Calculated properties

## orthorhombic Fe1 Nb1 O4 (Pbcn)
r²SCAN+U results
modulus of rigidity (G): 80 GPa
modulus of elasticity: 211 GPa

## tetragonal Be1 Cd2 S4 Zn1 (I-4)
r²SCAN+rVV10 results
modulus of rigidity (G): 29 GPa
modulus of elasticity: 77 GPa

## orthorhombic Cu1 O2 Tl1 (Cmcm)
r²SCAN+rVV10 results
modulus of rigidity (G): 13 GPa
modulus of elasticity: 35 GPa

## Ni2Rh (Immm)
r2SCAN meta-GGA results
modulus of rigidity (G): 109 GPa
modulus of elasticity: 283 GPa
Poisson's ratio: 0.29
volumetric mass density: 10.3 g/cm³
bulk modulus of elasticity: 229 GPa
universal anisotropy index (5G_V/G_R + K_V/K_R − 6): 0.71

## cubic Er1 F6 Ga1 Rb2 (Fm-3m)
r²SCAN+rVV10 results
modulus of rigidity (G): 10 GPa
modulus of elasticity: 28 GPa

## orthorhombic Hf1 Sb1 Te1 (Immm)
r2SCAN meta-GGA results
modulus of rigidity (G): 54 GPa
modulus of elasticity: 132 GPa

## orthorhombic Ni1 P2 Zn1 (Cmcm)
r2SCAN meta-GGA results
modulus of rigidity (G): 33 GPa
modulus of elasticity: 88 GPa

## orthorhombic Ba1 Ca1 Pt1 Si3 (Fmmm)
r2SCAN meta-GGA results
modulus of rigidity (G): 38.8 GPa
modulus of elasticity: 98.8 GPa
Poisson's ratio: 0.27
volumetric mass density: 5.38 g/cm³
bulk modulus of elasticity: 69.5 GPa
universal anisotropy index (5G_V/G_R + K_V/K_R − 6): 0.91

## orthorhombic B1 Cs1 Na2 O3 (Pmmn)
r2SCAN meta-GGA results
modulus of rigidity (G): 25.7 GPa
modulus of elasticity: 66.5 GPa
Poisson's ratio: 0.29
volumetric mass density: 3.93 g/cm³
bulk modulus of elasticity: 53.6 GPa
universal anisotropy index (5G_V/G_R + K_V/K_R − 6): 1.8

## hexagonal Ni3 Si1 Ti2 (P63/mmc)
r2SCAN meta-GGA results
modulus of rigidity (G): 108 GPa
modulus of elasticity: 275 GPa

## orthorhombic Co2 Ge3 O12 Sb1 (Cmm2)
r²SCAN+U results
modulus of rigidity (G): 129 GPa
modulus of elasticity: 327 GPa

## triclinic Al2 Ca4 Ge2 O12 (P1)
r²SCAN+rVV10 results
modulus of rigidity (G): 70 GPa
modulus of elasticity: 179 GPa